{"formula": "Cs3ZnMn2Cl9", "sg": "R3m", "xc": "DFT-HSE06", "magnitude of the largest Mn magnetic moment within atomic spheres [Bohr magnetons]": 4.48}
{"formula": "La4Ir6O19 (lanthanum iridium oxide)", "sg": "I23, no. 197", "xc": "DFT-HSE06", "magnitude of the largest Ir magnetic moment within atomic spheres [Bohr magnetons]": 0.71, "magnitude of the largest O magnetic moment within atomic spheres [Bohr magnetons]": 0.13}
{"formula": "Rb2AgHg2Cl8 (rubidium silver mercury chloride)", "sg": "C2/m, no. 12", "xc": "DFT-HSE06", "magnitude of the largest Ag magnetic moment within atomic spheres [Bohr magnetons]": 0.39, "magnitude of the largest Cl magnetic moment within atomic spheres [Bohr magnetons]": 0.12}
{"formula": "RbPt(PO4)2", "sg": "P-3, no. 147", "xc": "DFT-HSE06", "magnitude of the largest Pt magnetic moment within atomic spheres [Bohr magnetons]": 0.29}